| Formula | Space group | System | Method | Remark | Result |
|---|---|---|---|---|---|
| As2 Ge2 Se5 | P-3m1 | p-type conduction | HSE06 with spin–orbit coupling | - | max. power factor/τ (Seebeck magnitude ≥ 100 μV/K, T = 300 K) 12 ×10¹⁰ W/(m K² s) |
| MgB4 | Pnma | holes | r2SCAN with spin–orbit coupling | The undoped crystal's own electrons and holes change the coefficient by 10 μV/K or more up to 10¹⁸ per cm³ at 600 K and up to 10¹⁹ at 900 K, and the second set's often at heavier doping and lower temperature too. Those values hang on the gap, and on giving electrons and holes the same relaxation time. r2SCAN usually makes a gap too narrow. HSE06 gives these bands a gap of 0.67 eV | maximum PF/τ at 300 K 3.1 ×10¹⁰ W/(m K² s); maximum PF/τ at 600 K 8.0 ×10¹⁰ W/(m K² s); maximum PF/τ at 900 K 14 ×10¹⁰ W/(m K² s) |
| Ba3 O7 Sr4 | Immm | conduction electrons | r2SCAN with spin–orbit coupling | - | maximum PF/τ at 300 K 8.3 ×10¹⁰ W/(m K² s); maximum PF/τ at 600 K 23 ×10¹⁰ W/(m K² s); maximum PF/τ at 900 K 44 ×10¹⁰ W/(m K² s) |
| Be3 O4 Zn1 | I-42m | p-type conduction | HSE06 with spin–orbit coupling | - | maximum PF/τ at 300 K 18 ×10¹⁰ W/(m K² s); maximum PF/τ at 600 K 52 ×10¹⁰ W/(m K² s); maximum PF/τ at 900 K 73 ×10¹⁰ W/(m K² s) |
| Ag1 O7 Sc1 V2 | C2 | p-type conduction | r2SCAN with spin–orbit coupling | - | maximum PF/τ at 300 K 6.1 ×10¹⁰ W/(m K² s); maximum PF/τ at 600 K 8.2 ×10¹⁰ W/(m K² s); maximum PF/τ at 900 K 7.0 ×10¹⁰ W/(m K² s) |
| Cu1 La1 S2 | P21/c | p-type conduction | r2SCAN with spin–orbit coupling | - | max. power factor/τ (Seebeck magnitude ≥ 100 μV/K, T = 300 K) 4.5 ×10¹⁰ W/(m K² s); max. power factor/τ (Seebeck magnitude ≥ 100 μV/K, T = 600 K) 15 ×10¹⁰ W/(m K² s) |
| NaLi3Si6 | Pnma | electrons | r2SCAN with spin–orbit coupling | The undoped crystal's own electrons and holes change the coefficient by 10 μV/K or more up to 10¹⁸ per cm³ at 300 K, up to 10¹⁹ at 600 K and up to 10²⁰ at 900 K, and the second set's often at heavier doping and lower temperature too. Those values, of which some even have their sign reversed, hang on the gap, and on giving electrons and holes the same relaxation time. r2SCAN usually makes a gap too narrow. HSE06 gives these bands a gap of 0.47 eV | maximum PF/τ at 300 K 12 ×10¹⁰ W/(m K² s); maximum PF/τ at 600 K 29 ×10¹⁰ W/(m K² s); maximum PF/τ at 900 K 46 ×10¹⁰ W/(m K² s) |
| As1 In3 S3 | Cm | conduction electrons | HSE06 with spin–orbit coupling | - | maximum PF/τ at 300 K 1.6 ×10¹⁰ W/(m K² s); maximum PF/τ at 600 K 4.3 ×10¹⁰ W/(m K² s); maximum PF/τ at 900 K 7.8 ×10¹⁰ W/(m K² s) |
| Cu2 Ge1 Hg1 Se2 Te2 | C2 | conduction electrons | r2SCAN with spin–orbit coupling | The undoped crystal's own electrons and holes change the coefficient by 10 μV/K or more up to 10¹⁹ per cm³ at 300 K, up to 10¹⁹ at 600 K and up to 10²⁰ at 900 K, and the second set's often at heavier doping and lower temperature too. Those values hang on the overlap, and on giving electrons and holes the same relaxation time. r2SCAN can close a real gap. HSE06 gives these bands a gap of 0.34 eV | max. power factor/τ (Seebeck magnitude ≥ 100 μV/K, T = 300 K) 3.6 ×10¹⁰ W/(m K² s); max. power factor/τ (Seebeck magnitude ≥ 100 μV/K, T = 600 K) 11 ×10¹⁰ W/(m K² s); max. power factor/τ (Seebeck magnitude ≥ 100 μV/K, T = 900 K) 20 ×10¹⁰ W/(m K² s) |
| PbS2 | I4/mcm | holes | HSE06 with spin–orbit coupling | - | max. power factor/τ (Seebeck magnitude ≥ 100 μV/K, T = 600 K) 4.6 ×10¹⁰ W/(m K² s) |
| chalcopyrite silver indium disulfide | - | p-type conduction | HSE06 with spin–orbit coupling | - | max. power factor/τ (Seebeck magnitude ≥ 100 μV/K, T = 300 K) 10 ×10¹⁰ W/(m K² s) |
| Al2WO6 | P-31m | holes | r2SCAN with spin–orbit coupling | - | maximum PF/τ at 300 K 14 ×10¹⁰ W/(m K² s); maximum PF/τ at 600 K 44 ×10¹⁰ W/(m K² s); maximum PF/τ at 900 K 69 ×10¹⁰ W/(m K² s) |